{"compound": "ZrF₄", "space_group": "#14", "system": "S_F, atomic position 4e: 0.14, 0.66, 0.52", "method": "HSE06", "remark": "further charges may be stable", "(+3/+1) CTL above the VBM [eV]": 3.21, "(+3/+1) CTL below the CBM [eV]": 4.63, "(+1/0) CTL above the VBM [eV]": 3.79, "(+1/0) CTL below the CBM [eV]": 4.05, "(0/-1) CTL above the VBM [eV]": 5.17, "(0/-1) CTL below the CBM [eV]": 2.68}
{"compound": "ZnNa₂Si₂O₆", "space_group": "#43", "method": "r²SCAN shifted to the HSE06 gap", "direct absorption edge (α = 1 μm⁻¹) [eV]": 5.98, "calculated onset energy in excess of the band gap E_g [eV]": 0.09, "direct absorption edge (α = 10 μm⁻¹) [eV]": 7.14, "absorption coefficient at 589 nm from direct transitions [per μm]": 0.00, "ideal solar cell efficiency for a 0.5 μm thick absorber with direct absorption only [%]": 0.0}